Calculated properties

formula & space group & system & functional & remark & result \\
\hline
InAl$_3$P$_4$ & P$\bar{4}$3m, #215 & O dopant on a P site (O$_{P}$), in the growth that favours it most & r2SCAN with HSE06 band edges & further charges may be stable & formation energy in the +1 charge state with the Fermi level at the valence band maximum 1.44 eV; formation energy in the 0 charge state with the Fermi level at the valence band maximum 3.02 eV; formation energy in the -1 charge state with the Fermi level at the valence band maximum 4.42 eV \\
SrAs & P-62m & Si on As's site, site 2e at 0 0 0.3, in the growth that favours it most & r2SCAN+rVV10 with HSE06 band edges & - & formation energy in the +1 charge state with the Fermi level at the valence band maximum 1.92 eV; formation energy in the -1 charge state with the Fermi level at the valence band maximum 2.93 eV \\
Na6CdCl8 & Fm-3m & Cd on Na's site, in the growth that favours it most & r2SCAN with HSE06 band edges & - & formation energy in the +1 charge state with the Fermi level at the valence band maximum -3.00 eV; formation energy in the 0 charge state with the Fermi level at the valence band maximum 1.43 eV; formation energy in the -1 charge state with the Fermi level at the valence band maximum 6.32 eV \\
ThNF & R-3m & interstitial F, in the growth that favours it most & r2SCAN with HSE06 band edges & - & formation energy in the 0 charge state with the Fermi level at the valence band maximum 2.67 eV; formation energy in the -1 charge state with the Fermi level at the valence band maximum 2.71 eV \\